First-principles data

With r2SCAN, we obtain for monoclinic Hf<sub>2</sub>Si<sub>2</sub>SO<sub>7</sub> in Cm a unit cell volume of 289.3 Å³ and a number of atoms in the cell of 24.
With PBEsol, we obtain for monoclinic Bi<sub>2</sub>CuS<sub>4</sub> in C2/m a unit cell volume (28 atoms) of 602.7 Å³ and a volume per atom of 21.52 Å³.
With HSE06, we obtain for trigonal AgScO<sub>2</sub> in P3m1 a unit cell volume (4 atoms) of 52.62 Å³.
Calculations on LaAuZn2In in F222 with r2SCAN yield a unit cell volume (Z = 4) of 428.5 Å³.
Calculations on tetragonal HfSc<sub>2</sub>Al in P4/mmm with HSE06 yield a unit cell volume of 86.11 Å³ and a number of atoms in the cell of 4.
With r2SCAN, we obtain for tetragonal Mn(BH<sub>4</sub>)<sub>2</sub> (manganese(II) borohydride) in P-4n2 a unit cell volume (Z = 2) of 182.2 Å³.
Calculations on monoclinic Hg<sub>2</sub>SSe in Cm with PET-OMAD-S (machine-learned potential) yield a unit cell volume of 432.1 Å³ and a number of formula units Z of 4.
Calculations on rhombohedral AlB<sub>2</sub>P<sub>3</sub> in R32 with PBE yield a unit cell volume (hexagonal axes) of 642.4 Å³, a number of formula units Z of 6 and a volume per atom of 17.84 Å³.
With PET-OMat-S (machine-learned potential), we obtain for trigonal ZnMnS<sub>2</sub> in P-3m1 (remark: not the ground state) a unit cell volume (Z = 1) of 68.69 Å³.
Calculations on rhombohedral AlIn<sub>5</sub>N<sub>6</sub> in R3 with PBE0 yield a unit cell volume (hexagonal axes, 36 atoms) of 520.5 Å³ and a volume per atom of 14.46 Å³.
Calculations on rhombohedral RbPF<sub>6</sub> (rubidium hexafluorophosphate) in R-3 with r2SCAN yield a unit cell volume (hexagonal axes) of 340.1 Å³, a number of atoms in the cell of 24 and a volume per atom of 14.17 Å³.
With PBEsol, we obtain for orthorhombic PdPtFeCr in Pmm2 a unit cell volume (4 atoms) of 53.63 Å³.
With PET-MAD-S 1.6 (machine-learned potential), we obtain for orthorhombic SrBaSi<sub>12</sub> in Amm2 a unit cell volume of 547.8 Å³ and a number of formula units Z of 2.
With HSE06, we obtain for triclinic GaScAg<sub>2</sub>SSe<sub>3</sub> in P1 a unit cell volume (8 atoms) of 204.9 Å³.
With r2SCAN, we obtain for orthorhombic Zr<sub>3</sub>SiSe in Cmcm a unit cell volume of 416.0 Å³ and a number of atoms in the cell of 20.
Calculations on orthorhombic TiGeO<sub>4</sub> in Cmmm with MACE-MPA-0+D3(BJ) (machine-learned potential) yield a unit cell volume (12 atoms) of 120.2 Å³ and a volume per atom of 10.02 Å³.
Calculations on rhombohedral Al<sub>15</sub>HfEu<sub>4</sub> in R-3m with PBE+U yield a unit cell volume (hexagonal axes, Z = 3) of 1207 Å³.
With HSE06, we obtain for rhombohedral Sr<sub>3</sub>BaLiB<sub>3</sub>N<sub>6</sub> in R-3m a unit cell volume (hexagonal axes) of 642.4 Å³ and a number of atoms in the cell of 42.
With PBEsol, we obtain for cubic AgLiTe in F-43m a unit cell volume (Z = 4) of 274.8 Å³.
Calculations on orthorhombic CdPdCa in Pnma with PBEsol yield a unit cell volume of 260.1 Å³ and a number of atoms in the cell of 12.
With PBEsol, we obtain for tetragonal AlGa<sub>2</sub>As<sub>3</sub> in I-4m2 a unit cell volume (12 atoms) of 276.1 Å³.
With r2SCAN, we obtain for chalcopyrite CaGeN<sub>2</sub> a unit cell volume (16 atoms) of 211.7 Å³ and a volume per atom of 13.23 Å³.
Calculations on tetragonal Mn<sub>5</sub>Sr<sub>5</sub>O<sub>13</sub> in P4/m with r2SCAN+U yield a unit cell volume of 283.4 Å³ and a number of formula units Z of 1.
Calculations on CaPbHf2O6 in Imm2 with SevenNet-0 (machine-learned potential) yield a unit cell volume (Z = 2) of 272.1 Å³.
Calculations on tetragonal RuHfPb<sub>2</sub>O<sub>6</sub> in P4/mmm with SevenNet-0 (machine-learned potential) yield a unit cell volume of 136.2 Å³, a number of formula units Z of 1 and a volume per atom of 13.62 Å³.
With r2SCAN+rVV10, we obtain for triclinic Bi<sub>3</sub>In<sub>2</sub> in P1 a unit cell volume of 314.5 Å³ and a number of formula units Z of 2.
With r2SCAN+rVV10, we obtain for cubic NiSc<sub>2</sub>Si in Fm-3m a unit cell volume of 263.8 Å³, a number of formula units Z of 4 and a volume per atom of 16.49 Å³.
With r2SCAN, we obtain for orthorhombic La<sub>2</sub>SeO<sub>5</sub> in Aem2 a unit cell volume of 1074 Å³, a number of formula units Z of 8 and a volume per atom of 16.78 Å³.
With PBEsol, we obtain for LaLuO3 in P3m1 a unit cell volume (Z = 1) of 71.43 Å³ and a volume per atom of 14.29 Å³.
With PBEsol, we obtain for tetragonal Tl<sub>4</sub>Se<sub>5</sub>Te in I4/m a unit cell volume of 533.3 Å³ and a number of formula units Z of 2.
With r2SCAN, we obtain for monoclinic Ga<sub>2</sub>SbP<sub>3</sub>O<sub>12</sub> in C2 a unit cell volume (Z = 2) of 545.8 Å³.
Calculations on cubic SnTiBa<sub>2</sub>O<sub>6</sub> in Fm-3m with PBE yield a unit cell volume (Z = 4) of 552.3 Å³ and a volume per atom of 13.81 Å³.